Calculated properties

Compound	Symmetry	Theory	Result
rhombohedral B$_{4}$C	-	r2SCAN+D4	volume of the unit cell (hexagonal axes, Z = 9) 329.4 Å³
Fe$_{3}$O$_{6}$Ru	Ia$\bar{3}$	r2SCAN+U	volume of the unit cell (80 atoms) 846.4 Å³; volume per atom 10.58 Å³
Al$_{2}$As$_{2}$Sc$_{2}$TaV	Pm	MACE-MPA-0 (machine-learned potential)	volume of the unit cell (8 atoms) 138.1 Å³
LiNaRbSb	R3m	PET-OMat-S (machine-learned potential)	volume of the unit cell (hexagonal axes) 435.1 Å³; number of atoms in the cell 12; volume per atom 36.26 Å³
S$_{2}$Se$_{2}$TiW	P$\bar{6}$m2	DFT-LDA	volume of the unit cell 112.2 Å³; number of atoms in the cell 6; volume per atom 18.70 Å³
FNZr	F$\bar{4}$3m	SevenNet-0+D3(BJ) (machine-learned potential)	volume of the unit cell (12 atoms) 140.5 Å³
LiLuO2	I41/amd	r2SCAN meta-GGA	volume of the unit cell 190.7 Å³; number of formula units Z 4; volume per atom 11.92 Å³
Hf$_{2}$Si$_{4}$TiZr	Pmm2	DFT (PBEsol)	volume of the unit cell (8 atoms) 133.2 Å³; volume per atom 16.65 Å³